compound & symmetry & system & experiment & method & remark & result \\
\hline
Th2S3-type Ti$_2$O$_3$ & Pnma & - & Ti2O3 (R-3c): cohesive energy = 6.666 eV per atom; Ti2O3 (corundum, R-3c): density = 4.574 g/cm³ (298 K, X-ray diffraction) & r²SCAN+rVV10 & - & density 5.34 g/cc; decomposition energy (negative if stable) -42 meV per atom; cohesive energy (E$_{coh}$) 6.92 eV per atom \\
CuMg$_{14}$AlO$_{16}$ & Pmmm & - & - & r2SCAN meta-GGA & - & bulk elastic modulus 168 GPa \\
Ba$_3$MnN$_3$ & P6$_3$/m & - & - & r2SCAN meta-GGA & - & ΔH$_f$ -0.82 eV per atom \\
VFePdPt & I$\bar{4}$m2 & - & - & r2SCAN meta-GGA & - & PDOS(E$_F$) of vanadium 3d orbitals per eV per atom of V 0.94; PDOS(E$_F$) of iron 3d orbitals per eV per atom of Fe 0.59; PDOS(E$_F$) of palladium 4d orbitals per eV per atom of Pd 0.26; PDOS(E$_F$) of platinum 5d orbitals per eV per atom of Pt 0.38 \\
CaMgSe$_2$ & R$\bar{3}$m & lithium at the calcium position (LiCa), in the growth that favours it most & - & r²SCAN with HSE06 band edges & further charges may be stable & formation energy (E$_F$ = E$_g$/2) -0.61 eV \\
Nb$_2$FeGa$_3$ & P6$_3$/mmc & - & - & r2SCAN meta-GGA & - & net spin moment 0.00 Bohr magnetons per atom \\
NbSe$_2$ & C2/m & - & - & r²SCAN+rVV10 & - & layer exfoliation energy 26.01 meV/Å² \\
La$_3$ONSe$_2$ & C2/m & - & - & r2SCAN meta-GGA & - & ε$_∞$ 6.08; lattice contribution to the permittivity ε$_{latt}$ 13.5; refractive index n 2.47; birefringence δ 0.070; below-gap reflectance 0.179; α$_{el}$ 25.5 Å³ per formula unit \\
Cs$_2$TiOF$_4$ & Cmcm & - & - & HSE06 hybrid DFT & - & calculated smallest direct gap 6.53 eV; calculated SOC-corrected band gap 6.52 eV \\
BiMgIrO$_6$ & P$\bar{3}$1c & - & - & r²SCAN + SOC & - & orbital magnetic moment of bismuth with spins along c 0.003 μ_B; Bi orbital magnetic moment (spin quantization axis along [1 $\bar{1}$ 0]) 0.002 μ_B \\
Rb4SnO4 & P-1 & electrons & - & r²SCAN + SOC & - & Seebeck coefficient α for a doping density of 1e+18/cm³ at 900 K -527 μV K⁻¹; Seebeck coefficient α for a doping density of 1e+19/cm³ at 900 K -331 μV K⁻¹; Seebeck coefficient α for a doping density of 1e+20/cm³ at 900 K -150 μV K⁻¹ \\
TiTaS4 & C2/m & - & - & r²SCAN+rVV10 & - & ⟨q$_{Bader}$⟩(Ti) 1.79 e; ⟨q$_{Bader}$⟩(Ta) 2.06 e; ⟨q$_{Bader}$⟩(S) -0.96 e \\